DFT results

Crystal & Space group & Case & Theory & Remark & Result \\
\hline
Ru2Ge3 & Pbcn & - & r2SCAN + spin-orbit coupling & The undoped crystal's own electrons and holes change the coefficient by 10 μV/K or more up to 10¹⁸ per cm³ at 600 K and up to 10¹⁹ at 900 K, and the second set's often at heavier doping and lower temperature too. Those values hang on the gap, and on giving electrons and holes the same relaxation time. In the DFT code and without spin-orbit coupling, HSE06 gives these bands a gap of 0.87 eV & intrinsic electrical conductivity divided by the relaxation time at 300 K 0.00010 ×10¹⁸ per Ω m s; intrinsic electrical conductivity divided by the relaxation time at 600 K 0.045 ×10¹⁸ per Ω m s; intrinsic electrical conductivity divided by the relaxation time at 900 K 0.39 ×10¹⁸ per Ω m s \\
rutile vanadium(IV) oxide & No. 136 & [001]–[100] shear strain: +3% & r2SCAN+D3(BJ) & - & net magnetic moment μ 0.3 μ_B/atom \\
Y$_{3}$RhTe & No. 11 & - & r2SCAN+rVV10 & - & 5p-projected electron count per Te site in the occupied bands 4.6; E$_{F}$-referenced center of mass of the occupied Te 5p partial DOS -3.79 eV \\
La$_{8}$P$_{3}$Se$_{4}$F & No. 166 & - & r2SCAN+rVV10 & - & DOS(E$_{F}$) 0.48 per eV per atom \\
C10H12CuN4O4 & P21/c & - & r2SCAN+rVV10 & - & electron effective mass for density of states calculations 20 m0; N$_{c}$ at 300 K 2.2e+21 per cm³; E(next same-spin CB) − E(lowest CB) 0.00 eV; m*$_{DOS}$,h 18 m0; hole effective density of states (Nv) at 300 K 1.9e+21 per cm³; ΔE to next VB (same spin) 0.00 eV \\
NaCuPO$_{4}$ & No. 19 & evaluated at temperature T = 300 K & r2SCAN meta-GGA & - & cubic force at classical thermal amplitudes (% of harmonic) 15; Γ$_{4ph}$ as a percentage of Γ$_{total}$ for heat-carrying phonons 14; Wigner coherence term as a percentage of total κ$_{L}$ 28 \\
Cs$_{3}$CoCl$_{5}$ & No. 140 & - & r2SCAN+U+rVV10 & - & rms thermal displacement of Cs atoms parallel to c at 298 K 0.169 angstrom; root-mean-square displacement of cesium perpendicular to the c axis at 298 K 0.160 angstrom; rms thermal displacement of Co atoms parallel to c at 298 K 0.129 angstrom; root-mean-square displacement of cobalt perpendicular to the c axis at 298 K 0.152 angstrom; rms thermal displacement of Cl atoms parallel to c at 298 K 0.175 angstrom; root-mean-square displacement of chlorine perpendicular to the c axis at 298 K 0.177 angstrom \\
ZnBe$_{3}$Se$_{4}$ & No. 215 & - & r2SCAN meta-GGA & - & longitudinal piezoelectric e constant maximised over direction 0.21 C m⁻²; longitudinal piezoelectric d constant maximised over direction 1.7 pC/N; largest piezoelectric shear constant d 3.0 pC/N; absolute hydrostatic piezoelectric constant d$_{h}$ 0.0 pC/N; maximum longitudinal g coefficient 24.0 mV m/N; largest electromechanical coupling k_t² 0.4 % \\